Simulation summary

ScAl2BN4 (R3m) / DFT (PBEsol) / volume of the conventional unit cell (hexagonal axes, Z = 3) 245.4 Å³
villiaumite (NaF) / r²SCAN+D4 / unit cell volume 96.46 Å³ / number of formula units Z 4
TaNbP2 (P3m1) / PET-OMat-S (machine-learned potential) / volume of the conventional unit cell 77.19 Å³ / number of formula units Z 1
Mg2Sc2Ir4B (I4/mmm) / PET-OMat-S (machine-learned potential) / cell volume V (18 atoms) 277.8 Å³